Calculated properties

r2SCAN+rVV10 with HSE06 band edges run on Cu2SiTe3 (space group Cc, No. 9), antisite silicon on the tellurium sublattice (Si_Te), site 4a at 0.38 0.08 0.13 (remark: further charges may be stable) finished: (0/-) defect level above the top of the valence band = 0.03 eV, (0/-) defect level below the bottom of the conduction band = 0.84 eV, (-/2-) defect level above the top of the valence band = 0.11 eV, (-/2-) defect level below the bottom of the conduction band = 0.76 eV
r2SCAN run on GaO3Sc (space group R3m, No. 160) finished: enthalpy of formation = -2.69 eV atom⁻¹
r2SCAN run on F4Hf (space group P42/m, No. 84), at 300 K finished: third-order anharmonic force in classically sampled thermal configurations as a percent of the harmonic force = 15, four-phonon share of heat-carrying phonon scattering in per cent = 5, percent of lattice heat conduction due to interband phonon tunneling = 11
r2SCAN run on ordered Ga0.25Al0.75N (space group Pmn21, No. 31), (010) slab, outermost layer GaAlN2, subsurface Al2N2 finished: E − E_VBM of occupied surface states = 0.36 eV, depth of empty surface states below the conduction band minimum = 0.85 eV, mean of the two principal surface stresses (tension positive) = -1.7 N/m